DFT results

Calculations on MgCdS₂ in P3m1 with r2SCAN+rVV10 yield a theoretical density of 3.52 g/cm^3, a signed distance to the hull of all other phases (positive above) of 29 meV atom⁻¹ and an E_coh of 3.53 eV atom⁻¹.